{"formula": "ordered In0.5Ga0.5As0.75Sb0.25", "sg": "P3m1", "case": "1 GPa", "xc": "GAM", "lowest optical phonon at the zone centre (negative if imaginary) [cm⁻¹]": 30.72}
{"formula": "ordered WSe1.5Te0.5", "sg": "P3m1", "case": "ε_biax = +3% in the (0001) plane, all other strains zero", "xc": "optB88-vdW", "lowest optical phonon at the zone centre (negative if imaginary) [cm⁻¹]": 16.33}
{"formula": "V6Mo", "sg": "R-3", "case": "+3% equibiaxial strain in (0001)", "xc": "DFT (r2SCAN)", "lowest optical phonon at the zone centre (negative if imaginary) [cm⁻¹]": 152.2}
{"formula": "1T-vanadium diselenide", "case": "ε_biax = +1.6% in the (0001) plane, all other strains zero", "xc": "r²SCAN+D3(BJ)", "lowest optical phonon at the zone centre (negative if imaginary) [cm⁻¹]": 111.4}
{"formula": "ordered Ga0.4Sc0.4Al0.2N", "sg": "R3m", "case": "3 GPa", "xc": "DFT (r2SCAN)", "lowest optical phonon at the zone centre (negative if imaginary) [cm⁻¹]": 106.6, "mean electronic relative permittivity": 7.836, "long-wavelength refractive index (mean over directions)": 2.799}
{"formula": "InGaBAlP4", "sg": "Pm", "case": "-1.2% uniaxial strain along [001]", "xc": "MACE-MPA-0 (machine-learned potential)", "lowest optical phonon at the zone centre (negative if imaginary) [cm⁻¹]": 68.05}
{"formula": "GaScO3", "sg": "R3m", "case": "lattice fixed to that of GaAlO3", "xc": "DFT (PBEsol)", "lowest optical phonon at the zone centre (negative if imaginary) [cm⁻¹]": 97.67, "mean electronic relative permittivity": 4.641, "long-wavelength refractive index (mean over directions)": 2.154, "birefringence (extraordinary less ordinary index)": -0.057}
{"formula": "RuPtO4", "sg": "Cmmm", "xc": "SevenNet-0 (machine-learned potential)", "lowest optical phonon at the zone centre (negative if imaginary) [cm⁻¹]": 110.5}
{"formula": "BeZn2SeTe2", "sg": "P63mc", "xc": "DFT (PBEsol)", "lowest optical phonon at the zone centre (negative if imaginary) [cm⁻¹]": 29.00}
{"formula": "A15 trichromium silicide", "case": "ε_biax = -3% in the (111) plane, all other strains zero", "xc": "PET-OMAD-S (machine-learned potential)", "lowest optical phonon at the zone centre (negative if imaginary) [cm⁻¹]": 235.4}
{"formula": "Mg2ZnN2", "sg": "I4/mmm", "case": "16 GPa", "xc": "DFT (PBEsol)", "lowest optical phonon at the zone centre (negative if imaginary) [cm⁻¹]": 157.0}
{"formula": "C2H8N4O3", "sg": "P21/c", "xc": "PET-OMat-S+D3(BJ) (machine-learned potential)", "lowest optical phonon at the zone centre (negative if imaginary) [cm⁻¹]": 63.09}
{"formula": "B2 PdIn", "case": "ε_[111] = +1.5%, uniaxial", "xc": "SOGGA", "lowest optical phonon at the zone centre (negative if imaginary) [cm⁻¹]": 138.4}
{"formula": "PtAgCu2", "sg": "P2/m", "xc": "PET-OMat-S (machine-learned potential)", "lowest optical phonon at the zone centre (negative if imaginary) [cm⁻¹]": 56.64}
{"formula": "Ir4Cu3", "sg": "R3", "xc": "DFT (PBEsol)", "lowest optical phonon at the zone centre (negative if imaginary) [cm⁻¹]": 101.7}
{"formula": "KNaYScSe4", "sg": "P2/m", "xc": "PET-OMAD-S (machine-learned potential)", "lowest optical phonon at the zone centre (negative if imaginary) [cm⁻¹]": 71.21}